First-principles data

| Compound | Space group | Method | Result |
|---|---|---|---|
| Ba2SrMgZn2Se6 | C2/m | DFT-HSE06 | calculated band-gap energy 2.83 eV |
| MgSeF6 | P2_1/c | DFT-r2SCAN | static ε_r 10.0 |